DFT results

At the DFT-r2SCAN level, CuZn$_{2}$F$_{8}$ (C2/m) shows an average Bader charge of Cu of 1.81 e, an average Bader charge of Zn of 1.64 e and an average Bader charge of F of -0.64 e.
At the DFT-r2SCAN level, a pair made of lanthanum replacing hafnium and lutetium replacing hafnium (La$_{Hf}$–Lu$_{Hf}$) in monoclinic HfO$_{2}$ (P2$_{1}$/c) (remark: the host may rearrange around La_Hf–Lu_Hf(0)) shows a metastable acceptor level (-/0) above E$_{v}$ of 0.21 eV.
At the r2SCAN+rVV10 level, Sr$_{4}$RhBr$_{5}$ (C2/m) shows a m*$_{h}$,b of 0.30 mₑ and a m$_{h}$* along c of 11 mₑ.
According to DFT-PBEsol, WCr$_{2}$PtC (P4/mmm) has a near-Fermi-level density of states (DOS, window half-width ≈ 0.4 eV) of 0.921 states/eV per atom and a maximum atom-resolved spin moment of 0.676 μB.
At the DFT-r2SCAN level, ordered Zn$_{0.5}$Cd$_{0.5}$I$_{2}$ (P222$_{1}$) (on the lattice of ZnCdAt4) (remark: without LO-TO splitting) shows a maximum zone-center phonon frequency (no LO-TO splitting) of 181 1/cm.
According to DFT-r2SCAN, Ti$_{2}$P (Pnma) (remark: metallic, and in good metals electrons carry most of the heat) has a B/G ratio of 1.75, a v$_{l}$ of 7.75 km/s, a speed of sound (transverse waves) of 4.41 km/s, an average elastic wave velocity v$_{m}$ of 4.90 km/s, a T$_{D}$ of 596 K and a theoretical minimum κ$_{L}$ of 1.5 W/m·K.
According to DFT-r2SCAN, Cs$_{2}$Pd$_{2}$PtSe$_{4}$ (Fmmm) (+0.75% biaxial strain in the (010) plane) has a static k value of 9.
At the DFT-r2SCAN level, Sr$_{2}$CaRh$_{4}$Sn$_{3}$ (P$\bar{4}$m2) shows an interband part of Im ε(ω) at a photon energy of 3 eV of 9.2 and an interband part of Im ε(ω) at a photon energy of 5 eV of 4.2.
At the HSE12 level, Ba$_{2}$Au$_{3}$Ga (Pmm2) shows a frequency of the lowest Γ-point optical mode (negative values denote imaginary frequencies) of 47.99 1/cm.
At the r2SCAN+SOC level, neutral antisite barium on the gallium sublattice (Ba$_{Ga}$) in Ba$_{2}$GaAl$_{4}$Si$_{3}$ (P$\bar{4}$m2) (40-atom cell, from the pure elements) (remark: doubtful: it includes the strain energy of another functional's geometry) shows an E$_{f}$ of 3.6 eV.
At the r2SCAN+SOC level, NaNbO$_{2}$ (P6$_{3}$/mmc) shows an intrinsic a-axis conductivity per unit relaxation time (σ$_{a}$/τ) at T = 900 K of 0.00032 ×10¹⁸ per Ω m s.
At the DFT-r2SCAN level, LiScPtIn (F$\bar{4}$3m) shows a CIELAB lightness of 75, a colour parameter a* of -3, a CIELAB b* (+ yellow, − blue) of 5 and a C*$_{ab}$ of 6.
According to r2SCAN+U, AgCrPuO6 (P-31c) has a magnitude of the spin contribution to the silver magnetic moment in the presence of SOC of 0.30 μB, a magnitude of the spin contribution to the chromium magnetic moment in the presence of SOC of 2.03 μB, a magnitude of the spin contribution to the plutonium magnetic moment in the presence of SOC of 1.52 μB, a magnitude of the spin contribution to the oxygen magnetic moment in the presence of SOC of 0.17 μB and a spin contribution to the total magnetic moment with SOC of 2.95 μB per formula unit.
According to r2SCAN+rVV10, F$\bar{4}$3m GaAs (110) covered by F$\bar{4}$3m BP (110) has a work of separation of 1.55 J/m2, a shortest interatomic distance across the interface of 2.06 angstrom and an interface dipole Δ of 0.925 eV.
According to r2SCAN+rVV10 with HSE06 band edges, Ia$\bar{3}$ Sc$_{2}$O$_{3}$ (100) on top of F$\bar{4}$3m BP (100) has a valence-band edge of Sc$_{2}$O$_{3}$ above that of BP of -3.95 eV and a conduction-band edge of Sc$_{2}$O$_{3}$ above that of BP of -0.21 eV.
According to r2SCAN+SOC, Li$_{2}$ZrI$_{6}$ (R$\bar{3}$) has a spin splitting ΔE$_{VB}$ of 0.00 meV, a valence-band spin-splitting constant of 0.00 eV Å, a CB spin splitting of 0.00 meV and a spin-splitting coefficient α$_{CB}$ of 0.00 eV Å.
At the DFT-r2SCAN level, Pt$_{4}$CuZnAl$_{2}$ (R$\bar{3}$m) shows a ΔH$_{f}$ of -0.8 eV atom⁻¹.
At the DFT-r2SCAN level, Fe$_{5}$Ga$_{3}$Si$_{2}$ (Cmcm) shows a magnetization M of 0.0 μB per atom.
According to r2SCAN with HSE06 band edges, S vacancy in ZrOS (P213) (remark: further charges may be stable) has a double donor level (+/2+) above E$_{v}$ of 2.15 eV, a double donor level (+/2+) below E$_{c}$ of 1.39 eV, a donor level (0/+) above E$_{v}$ of 2.56 eV and a donor level (0/+) below E$_{c}$ of 0.98 eV.
At the r2SCAN+rVV10 level, AuHg$_{2}$ (10$\bar{1}$6) (P6$_{3}$/mmc) (remark: perhaps lowered by a distortion) shows a surface energy σ of 0.5 J/m2.
At the DFT-r2SCAN level, Sc$_{3}$Pd$_{2}$Hg$_{3}$ (P$\bar{6}$2m) shows a calculated density of 9.98 g cm⁻³, a decomposition energy ΔE$_{d}$ (compound minus competing phases) of 6 meV/atom, a crystal binding energy relative to isolated atoms of 3.37 eV atom⁻¹ and a density of states at the Fermi level of 0.58 per eV per atom.
At the DFT-r2SCAN level, layered perovskite RbLaTa$_{2}$O$_{7}$ shows a SOC-corrected cohesive energy of 6.79 eV atom⁻¹.
According to BEEF-vdW, ordered MgS$_{0.2}$Se$_{0.8}$ (I4/mmm) has a ΔH$_{f}$ of -1.3 eV atom⁻¹.
According to PET-OMat-S (machine-learned potential), CaAu4In2Sn (R-3m) has a mean atomic volume of 22 Å3/atom.